Calculated properties

| compound | symmetry | method | B_0 [GPa] |
|---|---|---|---|
| ThGeS | I4/mmm | DFT-r2SCAN | 105 |